Calculations on Hf1 Nb1 Sn1 Ti1 (space group P4mm, no. 99) with HSE12 yield a unit-cell volume (4 atoms) of 77.65 Å³. Calculations on Ag2SF (space group Imma) with r²SCAN yield a conventional cell volume of 260.3 Å³ and a number of formula units Z of 4. Calculations on Sc3Ir4Zn (space group P4/mmm) with DFT-LDA yield a unit cell volume of 120.6 Å³ and a number of atoms in the cell of 8. With GGA-PBEsol, we obtain for ε-FeSi-type NiSi a cell volume of 89.69 Å³, a number of formula units Z of 4 and a volume per atom of 11.21 Å³. With MACE-MPA-0 (machine-learned potential), we obtain for Ag2 Cu1 Rb1 Se1 Te1 (space group Cm, no. 8) a cell volume (Z = 2) of 402.9 Å³. Calculations on Zr2RuIn (space group P4/mmm) with r²SCAN yield a unit cell volume (Z = 1) of 79.75 Å³. With r²SCAN, we obtain for In5 Sr1 (space group P6/mmm, no. 191) a volume of the unit cell (Z = 1) of 166.4 Å³. Calculations on Si1 W1 (space group Amm2, no. 38) with HSE yield a cell volume (4 atoms) of 58.76 Å³.